r2SCAN meta-GGA run on Sr3Pd7In2 (space group R-3m, no. 166) finished: states at the Fermi level per eV per atom of its element (Sr 4d) = 0.31, states at the Fermi level per eV per atom of its element (Pd 4d) = 0.22, states at the Fermi level per eV per atom of its element (In 5s) = 0.072, states at the Fermi level per eV per atom of its element (In 5p) = 0.53
r2SCAN meta-GGA run on NbCuZnGa (space group Pmmm, no. 47) finished: states at the Fermi level per eV per atom of its element (Nb 4d) = 1.06, states at the Fermi level per eV per atom of its element (Cu 3d) = 0.14, states at the Fermi level per eV per atom of its element (Zn 3d) = 0.015, states at the Fermi level per eV per atom of its element (Ga 4s) = 0.002, states at the Fermi level per eV per atom of its element (Ga 4p) = 0.11
r2SCAN meta-GGA run on Hf2Nb4C3As3 (space group C2/c, no. 15) finished: states at the Fermi level per eV per atom of its element (Hf 5d) = 0.24, states at the Fermi level per eV per atom of its element (Nb 4d) = 0.48, states at the Fermi level per eV per atom of its element (C 2p) = 0.067, states at the Fermi level per eV per atom of its element (As 4s) = 0.011, states at the Fermi level per eV per atom of its element (As 4p) = 0.089
r2SCAN meta-GGA run on SmRu4Sn6 (space group I-42m, no. 121) finished: states at the Fermi level per eV per atom of its element (Sm 5d) = 0.53, states at the Fermi level per eV per atom of its element (Ru 4d) = 0.86, states at the Fermi level per eV per atom of its element (Sn 5s) = 0.028, states at the Fermi level per eV per atom of its element (Sn 5p) = 0.34
r2SCAN meta-GGA run on ZrIrPt2 (space group P4/mmm, no. 123) finished: states at the Fermi level per eV per atom of its element (Zr 4d) = 0.13, states at the Fermi level per eV per atom of its element (Ir 5d) = 0.95, states at the Fermi level per eV per atom of its element (Pt 5d) = 0.72
r2SCAN meta-GGA run on ZrNiIrZn (space group I-4m2, no. 119) finished: states at the Fermi level per eV per atom of its element (Zr 4d) = 0.46, states at the Fermi level per eV per atom of its element (Ni 3d) = 0.25, states at the Fermi level per eV per atom of its element (Ir 5d) = 0.18, states at the Fermi level per eV per atom of its element (Zn 3d) = 0.009
r2SCAN meta-GGA run on ScZrRu2 (space group Fm-3m) finished: states at the Fermi level per eV per atom of its element (Sc 3d) = 0.24, states at the Fermi level per eV per atom of its element (Zr 4d) = 0.35, states at the Fermi level per eV per atom of its element (Ru 4d) = 0.26
r2SCAN meta-GGA run on LaY3Ni2 (space group C2/m, no. 12) finished: states at the Fermi level per eV per atom of its element (La 5d) = 0.97, states at the Fermi level per eV per atom of its element (La 4f) = 0.083, states at the Fermi level per eV per atom of its element (Y 4d) = 0.96, states at the Fermi level per eV per atom of its element (Ni 3d) = 0.34
r2SCAN meta-GGA run on Ca2MgAg3 (space group P63/mmc, no. 194) finished: states at the Fermi level per eV per atom of its element (Ca 3d) = 0.68, states at the Fermi level per eV per atom of its element (Ag 4d) = 0.037
r²SCAN+rVV10 run on Cs3Ac2PaTe6 (space group C2/m) finished: states at the Fermi level per eV per atom of its element (Ac 6d) = 0.65, states at the Fermi level per eV per atom of its element (Ac 5f) = 0.033, states at the Fermi level per eV per atom of its element (Pa 6d) = 0.47, states at the Fermi level per eV per atom of its element (Pa 5f) = 3.35, states at the Fermi level per eV per atom of its element (Te 5s) = 0.004, states at the Fermi level per eV per atom of its element (Te 5p) = 0.051
r2SCAN meta-GGA run on Mg7Rh2In2 (space group Immm) finished: states at the Fermi level per eV per atom of its element (Rh 4d) = 0.43, states at the Fermi level per eV per atom of its element (In 5s) = 0.062, states at the Fermi level per eV per atom of its element (In 5p) = 0.48
r2SCAN meta-GGA run on Ca8Pd2Zn (space group Cm) finished: states at the Fermi level per eV per atom of its element (Ca 3d) = 0.59, states at the Fermi level per eV per atom of its element (Pd 4d) = 0.072, states at the Fermi level per eV per atom of its element (Zn 3d) = 0.004
r2SCAN meta-GGA run on Li2MnPtO6 (space group C2) finished: states at the Fermi level per eV per atom of its element (Mn 3d) = 0.15, states at the Fermi level per eV per atom of its element (Pt 5d) = 0.58, states at the Fermi level per eV per atom of its element (O 2p) = 0.23
r2SCAN meta-GGA run on Mg2AgZn (space group Pmmm, no. 47) finished: states at the Fermi level per eV per atom of its element (Ag 4d) = 0.024, states at the Fermi level per eV per atom of its element (Zn 3d) = 0.004
r2SCAN meta-GGA run on BaIn6Ge2 (space group P4/mmm) finished: states at the Fermi level per eV per atom of its element (Ba 5d) = 0.45, states at the Fermi level per eV per atom of its element (In 5s) = 0.16, states at the Fermi level per eV per atom of its element (In 5p) = 0.30, states at the Fermi level per eV per atom of its element (Ge 4s) = 0.073, states at the Fermi level per eV per atom of its element (Ge 4p) = 0.41
r2SCAN meta-GGA run on LaFeNi2 (space group P63/mmc, no. 194) finished: states at the Fermi level per eV per atom of its element (La 5d) = 0.66, states at the Fermi level per eV per atom of its element (La 4f) = 0.055, states at the Fermi level per eV per atom of its element (Fe 3d) = 0.77, states at the Fermi level per eV per atom of its element (Ni 3d) = 0.45
r2SCAN meta-GGA run on HfTi2NiPd3As4 (space group Pm) finished: states at the Fermi level per eV per atom of its element (Hf 5d) = 0.14, states at the Fermi level per eV per atom of its element (Ti 3d) = 0.32, states at the Fermi level per eV per atom of its element (Ni 3d) = 0.16, states at the Fermi level per eV per atom of its element (Pd 4d) = 0.065, states at the Fermi level per eV per atom of its element (As 4s) = 0.003, states at the Fermi level per eV per atom of its element (As 4p) = 0.064
r2SCAN meta-GGA run on Ca4Ga2Sn5 (space group P2/m, no. 10) finished: states at the Fermi level per eV per atom of its element (Ca 3d) = 0.22, states at the Fermi level per eV per atom of its element (Ga 4s) = 0.021, states at the Fermi level per eV per atom of its element (Ga 4p) = 0.20, states at the Fermi level per eV per atom of its element (Sn 5s) = 0.042, states at the Fermi level per eV per atom of its element (Sn 5p) = 0.27
r2SCAN meta-GGA run on GdPdAuSi2 (space group I-4m2) finished: states at the Fermi level per eV per atom of its element (Gd 5d) = 0.45, states at the Fermi level per eV per atom of its element (Gd 4f) = 0.043, states at the Fermi level per eV per atom of its element (Pd 4d) = 0.22, states at the Fermi level per eV per atom of its element (Au 5d) = 0.098, states at the Fermi level per eV per atom of its element (Si 3p) = 0.24
r2SCAN meta-GGA run on Sc2TaCo9 (space group R-3m, no. 166) finished: states at the Fermi level per eV per atom of its element (Sc 3d) = 0.44, states at the Fermi level per eV per atom of its element (Ta 5d) = 1.11, states at the Fermi level per eV per atom of its element (Co 3d) = 1.12
r²SCAN+rVV10 run on Sc5Te6 (space group C2/m, no. 12) finished: states at the Fermi level per eV per atom of its element (Sc 3d) = 1.11, states at the Fermi level per eV per atom of its element (Te 5s) = 0.004, states at the Fermi level per eV per atom of its element (Te 5p) = 0.074
r2SCAN meta-GGA run on Ta2MoCo9 (space group P4/mmm, no. 123) finished: states at the Fermi level per eV per atom of its element (Ta 5d) = 0.081, states at the Fermi level per eV per atom of its element (Mo 4d) = 0.13, states at the Fermi level per eV per atom of its element (Co 3d) = 0.55
r2SCAN meta-GGA run on La3IrC4 (space group C2/m) finished: states at the Fermi level per eV per atom of its element (La 5d) = 0.32, states at the Fermi level per eV per atom of its element (La 4f) = 0.047, states at the Fermi level per eV per atom of its element (Ir 5d) = 0.084, states at the Fermi level per eV per atom of its element (C 2p) = 0.067
r2SCAN meta-GGA run on Sr3Pt2Au2Ge4 (space group Immm) finished: states at the Fermi level per eV per atom of its element (Sr 4d) = 0.48, states at the Fermi level per eV per atom of its element (Pt 5d) = 0.40, states at the Fermi level per eV per atom of its element (Au 5d) = 0.076, states at the Fermi level per eV per atom of its element (Ge 4s) = 0.033, states at the Fermi level per eV per atom of its element (Ge 4p) = 0.50
r²SCAN+rVV10 run on Ca2Y3Se6 (space group C2/m) finished: states at the Fermi level per eV per atom of its element (Ca 3d) = 0.23, states at the Fermi level per eV per atom of its element (Y 4d) = 0.60, states at the Fermi level per eV per atom of its element (Se 4p) = 0.040
r2SCAN meta-GGA run on CaMg2Al9 (space group R-3m, no. 166) finished: states at the Fermi level per eV per atom of its element (Ca 3d) = 0.43, states at the Fermi level per eV per atom of its element (Al 3p) = 0.31
r2SCAN meta-GGA run on Sr2Au3Ga4Sb (space group P-4m2, no. 115) finished: states at the Fermi level per eV per atom of its element (Sr 4d) = 0.35, states at the Fermi level per eV per atom of its element (Au 5d) = 0.080, states at the Fermi level per eV per atom of its element (Ga 4s) = 0.048, states at the Fermi level per eV per atom of its element (Ga 4p) = 0.35, states at the Fermi level per eV per atom of its element (Sb 5s) = 0.037, states at the Fermi level per eV per atom of its element (Sb 5p) = 0.25
r2SCAN meta-GGA run on Y2Ni12P7 (space group P-3, no. 147) finished: states at the Fermi level per eV per atom of its element (Y 4d) = 0.46, states at the Fermi level per eV per atom of its element (Ni 3d) = 0.58, states at the Fermi level per eV per atom of its element (P 3p) = 0.31
r2SCAN meta-GGA run on HfTaCo2H6 (space group Amm2, no. 38) finished: states at the Fermi level per eV per atom of its element (Hf 5d) = 0.38, states at the Fermi level per eV per atom of its element (Ta 5d) = 0.72, states at the Fermi level per eV per atom of its element (Co 3d) = 0.53, states at the Fermi level per eV per atom of its element (H 1s) = 0.012
r2SCAN meta-GGA run on TiMn2Pt3 (space group Cmmm) finished: states at the Fermi level per eV per atom of its element (Ti 3d) = 1.12, states at the Fermi level per eV per atom of its element (Mn 3d) = 0.26, states at the Fermi level per eV per atom of its element (Pt 5d) = 0.21
r2SCAN meta-GGA run on NbPtZn (space group Immm, no. 71) finished: states at the Fermi level per eV per atom of its element (Nb 4d) = 0.75, states at the Fermi level per eV per atom of its element (Pt 5d) = 0.12, states at the Fermi level per eV per atom of its element (Zn 3d) = 0.013
r2SCAN meta-GGA run on Gd2RhAu (space group Amm2, no. 38) finished: states at the Fermi level per eV per atom of its element (Gd 5d) = 0.72, states at the Fermi level per eV per atom of its element (Gd 4f) = 0.033, states at the Fermi level per eV per atom of its element (Rh 4d) = 0.22, states at the Fermi level per eV per atom of its element (Au 5d) = 0.055